PBEsol run on Ni6Sn2BiSb (Pmm2) finished: unit-cell volume = 155.4 Å³, number of atoms in the cell = 10
PBEsol run on Pb3O4 (Pbam) finished: unit-cell volume = 232.5 Å³, number of formula units Z = 2, volume per atom = 16.61 Å³
r²SCAN+rVV10 run on BiPaS4 (Pmc2_1, no. 26) finished: unit-cell volume = 261.0 Å³, number of atoms in the cell = 12
PET-MAD-S 1.6 (machine-learned potential) run on Au6Ag5In (Immm, no. 71) finished: unit-cell volume = 430.1 Å³, number of formula units Z = 2